r²SCAN gives PtLa3Ge3 [Imm2, #44] a volume of the conventional unit cell of 358.0 Å³, a number of formula units Z of 2 and a volume per atom of 25.57 Å³. r2SCAN+rVV10 gives Cs2S3 [Cmc21] a volume of the conventional unit cell (20 atoms) of 667.4 Å³ and a volume per atom of 33.37 Å³. r²SCAN predicts that Pb6NdLi [Fm-3m, #225] has a volume of the conventional unit cell of 924.8 Å³, a number of formula units Z of 4 and a volume per atom of 28.90 Å³. rev-vdW-DF2 predicts that Sn2CGe [P-6m2, #187] has a volume of the conventional unit cell of 94.01 Å³ and a number of formula units Z of 1. r2SCAN+U predicts that rhombohedral MnNiLa2O6 has a volume of the conventional unit cell (hexagonal axes, Z = 3) of 349.2 Å³ and a volume per atom of 11.64 Å³. HSE gives zinc-blende GaSb [F-43m, #216] a volume of the conventional unit cell (Z = 4) of 231.0 Å³. rev-vdW-DF2 gives Fe2AsI [R3m, #160] (remark: doubtful: the run may have ended in a false, metastable or unconverged electronic or spin state) a volume of the conventional unit cell (hexagonal axes, 12 atoms) of 250.4 Å³. r2SCAN+SOC predicts that Zn3La2Mg [P4/mmm, #123] has a volume of the conventional unit cell of 139.1 Å³ and a number of formula units Z of 1. GGA-PBEsol predicts that Pt4ReEr [F-43m, #216] has a volume of the conventional unit cell (Z = 4) of 402.5 Å³ and a volume per atom of 16.77 Å³. r²SCAN gives Mg2BN2Br [C2/c, #15] a volume of the conventional unit cell (Z = 4) of 370.5 Å³. GGA-PBE gives CsLaFeTaO6 [F-43m] a volume of the conventional unit cell of 542.4 Å³ and a number of atoms in the cell of 40. r2SCAN+rVV10 gives BiPd2Te3 [P3m1] a volume of the conventional unit cell (Z = 1) of 149.3 Å³. PET-OMat-S (machine-learned potential) gives PdCuAuIn [Pmmm] a volume of the conventional unit cell of 65.93 Å³ and a number of formula units Z of 1. PET-OMat-S (machine-learned potential) predicts that CuScMg2 [I4/mmm, #139] has a volume of the conventional unit cell (16 atoms) of 314.6 Å³ and a volume per atom of 19.67 Å³. rigid-ion Morse (force field) gives ZnO [P4_2/mnm, #136] a volume of the conventional unit cell of 97.16 Å³ and a number of atoms in the cell of 8. r²SCAN predicts that Re2Th2Si2C [C2/m, #12] has a volume of the conventional unit cell (Z = 2) of 259.6 Å³. MACE-MPA-0 (machine-learned potential) gives MgAs2O6 [P4_2/mnm, #136] a volume of the conventional unit cell of 178.4 Å³ and a number of atoms in the cell of 18. HSE06+D3 predicts that Sb2SeS2 [Pnma, #62] has a volume of the conventional unit cell (Z = 4) of 473.0 Å³ and a volume per atom of 23.65 Å³. SevenNet-l3i5 (machine-learned potential) gives pyrochlore Zr2La2O7 a volume of the conventional unit cell of 1292 Å³, a number of atoms in the cell of 88 and a volume per atom of 14.69 Å³. r²SCAN gives Cd2PtLi [Fm-3m, #225] a volume of the conventional unit cell (16 atoms) of 273.3 Å³. r²SCAN predicts that half-Heusler CoVGe has a volume of the conventional unit cell (12 atoms) of 163.6 Å³. r²SCAN gives VMnS3 [P2_1/m, #11] a volume of the conventional unit cell of 175.7 Å³ and a number of atoms in the cell of 10. r²SCAN gives Th2HfB6C3 [P6/mmm] a volume of the conventional unit cell (12 atoms) of 135.5 Å³ and a volume per atom of 11.29 Å³. SevenNet-0 (machine-learned potential) predicts that HfTa2C3 [Immm] has a volume of the conventional unit cell of 139.2 Å³, a number of atoms in the cell of 12 and a volume per atom of 11.60 Å³.